orthorhombic BSe (Fmm2)
functional: optB86b-vdW
calculated energy gap: 1.9 eV

monoclinic C8H6Cl2CuN2 (C2/m)
functional: r2SCAN+rVV10
second-order elastic constant C44: 17.9 GPa
second-order elastic constant C55: 6.5 GPa
second-order elastic constant C66: 3.6 GPa
second-order elastic constant C15: -2.1 GPa
second-order elastic constant C25: 1.4 GPa
second-order elastic constant C35: 4.0 GPa

tetragonal Pt4Si(100) surface (P4/nmm), 7.9 Å thick film
functional: DFT-r2SCAN
⟨d_NN⟩: 2.465 Å
slab thickness between the outermost nuclei: 5.993 Å
smallest interatomic separation: 2.358 Å

orthorhombic BPdRh (Fdd2)
functional: DFT-r2SCAN
main component V_zz of the EFG tensor at B: 0.56 ×10²¹ V/m²
η of the EFG at B: 0.96
magnitude of e²qQ/h at the B site: 0.553 MHz
highest NQR transition frequency for B: 0.316 MHz

monoclinic AlBi2BrCl4Te2 (C2/c)
functional: r2SCAN+rVV10
formation energy: -1.1 eV per atom

tetragonal O12PtSr4Ti3 (P4/m)
functional: DFT-r2SCAN
remark: without LO-TO splitting
ω_max(Γ): 825 cm⁻¹

monoclinic GeRb2S3 (C2/m), fluorine atom occupying a sulfur lattice site (FS), Wyck. 4i, x/a = 0.39, y/b = 0, z/c = 0.59
functional: DFT-HSE06
(-1/+1) thermodynamic transition level above the valence band edge: 2.33 eV
(-1/+1) thermodynamic transition level below the conduction band edge: 1.06 eV

titanium monosilicide/beryllium telluride (110) Schottky contact
functional: r2SCAN with HSE06 band edges
remark: this method failed a lab check: a barrier's change between two contacts on one III–V crystal; this method failed a lab check: a barrier's change between two nitrides or other such compounds on Si or Ge
φ_Bn: 1.42 eV
φ_Bp: 0.99 eV

tetragonal AuC2K (P4/mmm)
functional: BEEF-vdW
formation energy: 0.0 eV per atom

monoclinic K6O7Si2 (P21/c), nitrogen atom occupying an oxygen lattice site (NO), lattice site 2a (0 0 0), growth environment most favourable for its incorporation
functional: r2SCAN with HSE06 band edges
formation energy with the Fermi level at midgap: 1.41 eV

triclinic CuNi9O10 (P-1), at a temperature of 300 K
functional: r2SCAN+U
intragranular κ_lat along the a axis (grain size 100 nm): 8.9 W m-1 K-1
single-grain lattice thermal conductivity κ_l (b axis, 100 nm grain): 8.1 W m-1 K-1
c-axis κ_ph within one 100 nm crystallite: 7.8 W m-1 K-1

monoclinic CsNp2O7 (P2/m)
functional: DFT-r2SCAN
E_hull: 73 meV per atom
cohesive energy: 5.63 eV per atom
density ρ: 6.44 g/cm3
formation enthalpy with spin-orbit coupling: -2.751 eV per atom

triclinic Sn2Te3 (P-1)
functional: r2SCAN+rVV10
second-order elastic constant C24: -0.4 GPa
second-order elastic constant C25: 3.9 GPa
second-order elastic constant C26: -2.1 GPa
second-order elastic constant C34: -8.7 GPa
second-order elastic constant C35: 3.8 GPa
second-order elastic constant C36: -1.2 GPa

monoclinic Br4Nb (C2/m)
functional: r2SCAN+rVV10
calculated direct gap E_g^dir: 1.08 eV

RbCuWO4 (I-4), +3% biaxial strain in the (001) plane, other dimensions held
functional: DFT-PBEsol
ΔE vs. the undeformed cell: 4.058 meV per atom
average of the two in-plane principal stresses (tension taken as positive): 1.401 GPa

trigonal BaBiBr6Tl (P-31c)
functional: r2SCAN+rVV10
E_hull: 74 meV per atom
cohesive energy: 3.15 eV per atom
density ρ: 4.82 g/cm3
formation enthalpy with spin-orbit coupling: -1.307 eV per atom

O0.75W0.25 glass, titanium at an interstitial site (Ti_i), ⟨…⟩ over sites
functional: DFT-HSE06
remark: this method missed its lab check; a learned potential made the glass; only 1 of 6 sites gave a value
E_vert(+4→+3) referenced to the valence band maximum: 3.52 eV
vertical charge transition level below the CBM, charge +4 to +3: 0.33 eV
E_vert(+2→+3) referenced to the valence band maximum: 1.74 eV
vertical charge transition level below the CBM, charge +2 to +3: 2.12 eV

GaO (P41212)
functional: DFT-r2SCAN
electron Fröhlich coupling constant: 1.64
e⁻ polaron binding energy: 111 meV
polaronic electron mass: 1.2 m₀
Fröhlich electron-phonon coupling parameter for holes: 5.63
average energy of the polar longitudinal-optic modes: 66 meV

monoclinic CrK2S3 (C2/c)
functional: r2SCAN+rVV10
formation energy: -1.2 eV per atom

monoclinic AsNb2P (Pc), [100], [010] shear strain component = +5.4%
functional: DFT-PBEsol
lowest zone-center optical phonon frequency (negative if imaginary): 135.0 cm⁻¹

monoclinic AuCs4I7 (C2/m)
functional: r2SCAN+rVV10
occupation n_5p per Cs atom: 6.0
cesium 5p band centre (filled states only, Fermi level at zero): -8.23 eV
occupation n_5d per Au atom: 9.5
gold 5d band centre (filled states only, Fermi level at zero): -3.53 eV
occupation n_5p per I atom: 5.5
iodine 5p band centre (filled states only, Fermi level at zero): -2.06 eV

monoclinic C15H12BrClN2O3 (Cc)
functional: r2SCAN+rVV10
nearest-neighbour C–Cl distance: 1.74 Å
nearest-neighbour C–Br distance: 1.89 Å

triclinic Ba4O18Sb3Sr2Y3 (P1)
functional: DFT-r2SCAN
formation energy: -2.9 eV per atom

Sr5Cr5O14 (R-3m)
functional: DFT-r2SCAN
shear modulus G: 70 GPa
Young's modulus E: 179 GPa

tetragonal InNiSc2(110) surface (P4/mmm), 11.2 Å thick film
functional: DFT (LDA)
remark: doubtful: it includes the strain energy of another functional's geometry
surface energy per unit area: 1.4 J m⁻²

tetragonal CrTa3 (P4/mmm)
functional: DFT-r2SCAN
occupation n_5d per Ta atom: 4.0
tantalum 5d band centre (filled states only, Fermi level at zero): -1.95 eV
occupation n_3d per Cr atom: 5.2
chromium 3d band centre (filled states only, Fermi level at zero): -1.46 eV

Nb5Te4(100)/cubic zirconia(110)
functional: r2SCAN+rVV10
remark: this method failed a lab check: work of separation
work of interfacial separation: 0.45 J m⁻²

V12Sn3Bi (Pmmm)
functional: DFT-r2SCAN
plasma frequency ω_p: 1.47 eV
rms electron group velocity at E_F: 1.30 ×10⁵ m/s
electrical resistivity times electron MFP: 31.6 ×10⁻¹⁶ Ω m²
minimum plasma energy ħω_p: 1.41 eV
maximum plasma energy ħω_p: 1.55 eV
best-axis ρλ: 29.0 ×10⁻¹⁶ Ω m²

hexagonal Fe12O19Sr (P63/mmc)
functional: DFT-HSE06
net spin moment: 0.6 μB per atom
observed: saturation moment per atom = 0.616 μB (M-type, magnetoplumbite, single crystal, 0 K)

monoclinic HfO2 (P21/c), In on Hf's site next to La on Hf's site
functional: DFT-HSE06
remark: the host may rearrange around In_Hf–La_Hf(+1); a lower state of In_Hf–La_Hf(+1) may be missing; the host may rearrange around In_Hf–La_Hf(0)
(0/+1) thermodynamic transition level above the valence band edge: 0.24 eV
(0/+1) thermodynamic transition level below the conduction band edge: 5.44 eV

trigonal lanthanum oxide (0001)/iridium(110)
functional: r2SCAN+rVV10
remark: an idealized interface; this method failed its lab check
inverse interface capacitance (electronic response only): -0.7 m²/F
additional equivalent oxide thickness (EOT) with clamped ions: -0.3 Å

tetragonal AlFO4Sr3 (I4/mcm)
functional: DFT-r2SCAN
B_0: 100 GPa